Computed values

r²SCAN+U predicts that tetragonal Rb$_2$NaUF$_8$ (rubidium sodium uranium fluoride) [I$\bar{4}$m2] has a computed minimum direct energy gap of 1.70 eV and a computed band gap with SOC of 1.48 eV.
r2SCAN gives orthorhombic TaSeS$_2$ [Pnma] a plasma frequency of 3.36 eV, a root-mean-square Fermi velocity of 7.64 ×10⁵ m/s, a ρλ of 36.2 ×10⁻¹⁶ Ω m², a ħω_p (max) of 5.63 eV and a resistivity scaling figure of merit ρλ for the best axis of 13.4 ×10⁻¹⁶ Ω m².
r2SCAN predicts that Mg5CuZn [P4/mmm] has a bare Drude plasma energy of 7.05 eV, a lowest principal unscreened plasma frequency of 6.68 eV, a lowest plasmon energy of 11.20 eV, a plasmonic quality factor −ε$_1$/ε$_2$ at 633 nm of 0.79, a solar absorptance α$_s$ (opaque) of 21 % and a fraction of daylight transmitted by a 10-nm-thick film of 17 %.
r²SCAN+U gives Zr9VO20 [P1] an energy above hull (E$_{hull}$) of 49 meV/atom and a calculated density of 5.69 g/cm^3.
HSE06 gives tetragonal Ti$_4$CuZn intermetallic [P4/mmm] an average volume per atom of 15.7 Å³/atom.
r2SCAN gives α-FeSi$_2$/Si (001) a γ$_{int}$ of 1.25 J/m^2.
r2SCAN gives cubic La$_6$In$_2$O (lanthanum indium oxide) [Fm$\bar{3}$m] a calculated density of 6.62 g/cm^3.
MS-PBEl predicts that tetragonal CsC$_2$ (cesium carbide) [I4/mmm] has an electronic DOS in a window of about ±0.2 eV centered on the Fermi energy of 1.375 states/eV per atom and a ⟨v$_F$⟩ of 1.509 10⁵ m/s.
HSE06 predicts that Ba substituting for Nb in NbO [Pm-3m] (1 in 12) (remark: doubtful: it includes the strain energy of another functional's geometry) has a substitutional energy of 4.07 eV.
HSE06 predicts that orthorhombic CsCuNpS$_3$ (cesium copper neptunium sulfide) [Cmcm] has a computed energy band gap of 2.04 eV.
r2SCAN gives cubic Cs$_2$NaTlF$_6$ (cesium sodium thallium fluoride) [Fm$\bar{3}$m] (for T = 300 K) a 50% thermal conductivity accumulation frequency of 36 cm⁻¹ and a 90% thermal conductivity accumulation frequency of 112 cm⁻¹.
r²SCAN+rVV10 gives melt-quenched amorphous silicon-hydrogen (95 at.% Si and 5 at.% H, 2.381 g/cc) (remark: a learned potential made the glass) an E-modulus of 117 GPa, a mean bond distance of 2.337 Å, an E$_{form}$ of 0.255 eV per atom and a pressure P of 2.8 GPa.
r²SCAN+rVV10 predicts that trigonal In$_2$Ge$_2$S$_3$ [P3m1] has a magnetic moment per atom of 0.00 μB/atom.
PBEsol with spin–orbit coupling gives rhombohedral Zr$_2$NaAsTe$_2$ [R$\bar{3}$m] a phonon energy at 50% accumulation of the 77 K electrical resistivity of 9.8 meV.
r²SCAN+rVV10 gives melt-quenched amorphous In$_{0.6}$Sn$_{0.14}$W$_{0.14}$Ga$_{0.12}$O$_{1.78}$ (remark: a learned potential made the glass) a mass density (ρ) of 6.756 g/cm^3, an E-modulus of 105.930 GPa, a cation coordination number (mean) of 5.532, a mean bond distance of 2.077 Å and an E$_{form}$ of -1.896 eV per atom.
r2SCAN gives monoclinic vanadium dioxide fluoride (VO$_2$F) [Cc] a maximum Pockels coefficient r$_{max}$ of 106 pm/V, a maximum n³r of 1597 pm/V and a maximum electro-optic figure of merit n³r/ε (ε along the field) of 44.5 pm/V.
r2SCAN predicts that monoclinic Na$_3$Zn$_2$AuO$_6$ (sodium zinc gold oxide) [C2/m] has an energy above hull (E$_{hull}$) of 0.0 meV/atom, an atomisation energy per atom of 3.51 eV per atom, a calculated density of 6.19 g/cm^3 and a ΔH$_f$ (incl. SOC) of -1.306 eV per atom.
TM predicts that a nickel-for-iron substitution (Ni$_{\mathrm{Fe}}$) in cubic MgHfFe$_4$ intermetallic [F$\bar{4}$3m] (1 of 16 replaced) has an electronic DOS in a window of about ±0.4 eV centered on the Fermi energy of 0.765 states/eV per atom, a near-E$_F$ spin polarization of -10.26 %, a total magnetization of the cell of 23.83 μB and a largest single-site spin moment (m$_{max}$) of 1.762 μB.
r2SCAN predicts that hexagonal La$_3$CuAu$_2$In$_3$ intermetallic [P$\bar{6}$2m] has a density of electronic states at ε$_F$ of 0.48 per eV per atom.
HSE06 gives KHS [R3m] a computed E$_g$^dir of 4.392 eV.
r²SCAN with HSE06 band edges predicts that K on Ba's site in BaSnSi3O9 [P-6c2] (in the growth that favours it most) (remark: further charges may be stable) has a formation energy with the Fermi level at midgap of 0.27 eV.
r2SCAN gives orthorhombic ordered PtIn$_{0.5}$Ga$_{0.5}$ [Pmmn] a bulk resistivity times mean free path along the axis where the product is largest of 23.4 ×10⁻¹⁶ Ω m².
r²SCAN+U predicts that zircon-type titanium orthosilicate has an average volume per atom of 9.7 Å³/atom.
r²SCAN with HSE06 band edges predicts that an oxygen vacancy (V$_{\mathrm{O}}$) in tetragonal Al$_2$MoO$_6$ (aluminum molybdenum oxide) [P4$_2$/mnm] (Wyckoff position 8j (0.3, 0.3, 0.33)) (remark: further charges may be stable) has a number of unpaired electrons (q = +2) of 0.00 and a number of unpaired electrons (q = +1) of 1.